PdAs2Se2 (R-3m), spin-orbit: if heavy; linear response in r2SCAN; electron-phonon coupling strength from r²SCAN with any correction for spin-orbit interaction 0.53